DFT results

At the DFT (r2SCAN) level, Au₄LaSb in F4̄3m (remark: metallic, and in good metals electrons carry most of the heat) shows a Pugh's ductility index (B/G) of 13.4, a longitudinal wave speed cL of 2.96 km/s, a transverse wave speed cT of 0.77 km/s, an average sound velocity of 0.88 km/s, a Debye temperature of 94 K and a κph,min of 0.32 W m⁻¹ K⁻¹.